First-principles data

Crystal & Space group & Case & Functional & Remark & Result \\
\hline
Pb₅SSe₂Te₂ & R3m & - & DFT (PBEsol) & - & lowest optical phonon frequency at Γ (imaginary shown as negative) 31.90 cm-1 \\
monoclinic HfO2 & P21/c & Ba on Hf's site next to N on O's site & PBE0 & Ba_Hf–N_O(+4) may not be converged; the host may rearrange around Ba_Hf–N_O(+3); the host may rearrange around Ba_Hf–N_O(+4) & trap level Et − Ev (3+/4+) 0.61 eV \\
BiMn₂O₆As & Pnma & - & r2SCAN+U & - & mean Bader charge on bismuth atoms 1.91 e; mean Bader charge on manganese atoms 1.56 e; mean Bader charge on arsenic atoms 2.82 e; mean Bader charge on oxygen atoms -1.31 e \\
C₁₄H₁₉NO & P2₁ & - & r2SCAN+rVV10 & - & conduction-band effective mass 6.90 m₀ \\
CaAs₂N₄ & Cc & - & r2SCAN meta-GGA & - & formation enthalpy -0.1 eV per atom \\
NaLa5Se8 & I-4 & - & r2SCAN+rVV10 & - & convex hull distance ΔE_hull 0.0 meV per atom; E_coh 5.41 eV per atom; density 6.04 g/cm3 \\
Al₅CuMo₂ & P4/mmm & - & DFT-LDA & - & formation enthalpy -0.3 eV per atom \\
NiWO4 & P2/c & (011) surface, ending in O over Ni, from the bulk band edges & r2SCAN+U & - & surface ionisation energy 6.7 eV \\
Sn₅Se₆ & C2/m & - & mBEEF & doubtful: it includes the strain energy of another functional's geometry & formation enthalpy -0.3 eV per atom \\
Mg2Pd4GaSn & R-3m & - & r2SCAN meta-GGA & - & real permittivity ε′ at 633 nm -7.5; imaginary part of the dielectric function at 633 nm 3.3 \\
AgScTe2 & P-421m & - & r2SCAN+SOC & - & energy separation of the spin-split valence bands 0.00 meV; spin-splitting parameter α of the valence band 0.08 eV Å; conduction-band spin splitting Δc 0.00 meV \\
alunite (KAl₃S₂O₁₄H₆) & - & - & rev-vdW-DF2 & - & modulus of elasticity in shear (isotropic) 53.0 GPa; E (polycrystalline average) 125 GPa; Poisson's ratio of a randomly oriented polycrystal 0.179; C11 186 GPa; C12 47.5 GPa; C13 26.7 GPa \\